Computed values

the study of a defect (r²SCAN, against HSE06's band edges) predicts that Cd on the Zn site ($\mathrm{Cd_{Zn}}$) in Zn$_{3}$SeS$_{2}$ [Cc, No. 9] has a defect formation enthalpy at mid-gap E$_{F}$ under the growth conditions most favourable to the defect of 0.26 eV.

the study of a defect (r²SCAN+rVV10, against HSE06's band edges) gives a P interstitial ($\mathrm{P_{i}}$) in ordered ZnTe$_{0.75}$Se$_{0.25}$ [P$\bar{4}$3m, No. 215] a defect formation enthalpy at mid-gap E$_{F}$ under the growth conditions most favourable to the defect of 2.54 eV and an energy to form the interstitial from its elemental reservoir at a mid-gap Fermi level of 2.54 eV.

the study of a defect (r²SCAN, against HSE06's band edges) gives interstitial Mg in Ba2Si5N8 [Pmn21] a defect formation enthalpy at mid-gap E$_{F}$ under the growth conditions most favourable to the defect of 3.58 eV.

the study of a defect (r²SCAN+rVV10, against HSE06's band edges, with one trapped carrier's self-interaction removed) predicts that Zn on the Al site ($\mathrm{Zn_{Al}}$) in Al$_{2}$Te$_{2}$Se [Cc, No. 9] has a defect formation enthalpy at mid-gap E$_{F}$ under the growth conditions most favourable to the defect of 0.34 eV.